Crystal	Space group	Theory	Result
KPbCoBr5	C2/c	r2SCAN+U+rVV10	largest spin moment within a sphere 2.61 μB
PtCuO2	Pmmm, no. 47	r2SCAN+U	largest spin moment within a sphere 0.42 μB
ZnNiO2	R-3m	r2SCAN+U	largest spin moment within a sphere 1.69 μB
Rh2CoSe4	C2/m, no. 12	r2SCAN	largest spin moment within a sphere 2.19 μB
MoCaSiO5	C2/c, no. 15	r2SCAN+U	largest spin moment within a sphere 1.08 μB; best other order less best altermagnet -61 meV per magnetic atom
Co(H2PO4)2·2H2O	P21/c, no. 14	r2SCAN+U+rVV10	largest spin moment within a sphere 2.66 μB; mean spin splitting in the top 1 eV of filled states 0.008 eV; mean spin splitting in the bottom 1 eV of empty states 0.00 eV; best other order less best altermagnet -0.1 meV per magnetic atom
Cu2GdLaO2Te2	P4mm, no. 99	r2SCAN	largest spin moment within a sphere 6.86 μB
CoFeLaAs2	I-4m2, no. 119	r2SCAN	largest spin moment within a sphere 2.46 μB
ScMnNiGe2	I-4m2	r2SCAN	largest spin moment within a sphere 3.41 μB
Na3Cr2TiS6	C2/m	r2SCAN	largest spin moment within a sphere 2.75 μB
AgSb2F12 (silver(II) hexafluoroantimonate)	P-1, no. 2	r2SCAN+rVV10	largest spin moment within a sphere 0.62 μB
SnTaTi6	Amm2, no. 38	r2SCAN	largest spin moment within a sphere 0.37 μB